Calculated properties

compound  space group  system  method  remark  result
Ba₄SeTe₃  Pmmm  under an applied pressure of 4.5 GPa  DFT (LDA)  -  V/N 35.4 Å^3/atom
Ni₃(Se₂O₇)(SeO₄)₂  Cmcm  -  r²SCAN+U+rVV10  the magnetic order is undecided  maximum on-site magnetic moment 1.72 Bohr magnetons; magnetization 0.08 T; energy of the lowest non-ferromagnetic order relative to the ferromagnetic state -8 meV per magnetic atom